DFT results

We ran DFT-r2SCAN on Y2TaPt4Si3 in P-4m2 and found that its average volume per atom is 17.9 Å^3/atom.